First-principles data

r²SCAN+rVV10 predicts that OsLiRbCl6 (#149) has a unit cell volume (9 atoms) of 249.7 Å³.
PBEsol predicts that Zn7MgO8 (#156) has a unit cell volume of 188.6 Å³, a number of formula units Z of 1 and a volume per atom of 11.79 Å³.
PBE gives sodium trichloromercurate (#221) a unit cell volume of 149.6 Å³, a number of atoms in the cell of 5 and a volume per atom of 29.91 Å³.
LDA predicts that α-tin monoxide (#129) has a unit cell volume of 66.63 Å³, a number of formula units Z of 2 and a volume per atom of 16.66 Å³.
HSE12s gives WPd6Au2 (C2/m) a unit cell volume (Z = 2) of 276.1 Å³.
HSE06 gives Tl2Rb3CsCl10 (#25) a unit cell volume (16 atoms) of 584.1 Å³.
r2SCAN predicts that GaTiZr (#194) has a unit cell volume (6 atoms) of 107.7 Å³.
revPBE predicts that AlCu2Ru (#216) has a unit cell volume of 211.4 Å³, a number of atoms in the cell of 16 and a volume per atom of 13.21 Å³.
PET-OMat-S (machine-learned potential) gives NiAs-type scandium monotelluride (#194) a unit cell volume (4 atoms) of 103.9 Å³ and a volume per atom of 25.98 Å³.
PBEsol gives Ti4Co2N3 (#123) a unit cell volume of 91.98 Å³ and a number of atoms in the cell of 9.
PBEsol predicts that SnInAu6 (#187) has a unit cell volume (8 atoms) of 146.0 Å³.
SevenNet-l3i5 (machine-learned potential) gives ZnCu2GeTeSe3 (#1) a unit cell volume (Z = 1) of 190.6 Å³ and a volume per atom of 23.83 Å³.
PBEsol gives Al9Ag2Cu4 (#5) a unit cell volume of 439.0 Å³ and a number of formula units Z of 2.
r2SCAN predicts that ZnMgLa (#187) has a unit cell volume of 75.75 Å³ and a number of formula units Z of 1.
PBEsol predicts that GaInP2 (#12) has a unit cell volume of 146.9 Å³ and a number of formula units Z of 2.
r²SCAN+D3(BJ)-ATM predicts that beta-AuTi3 has a unit cell volume (Z = 2) of 130.1 Å³.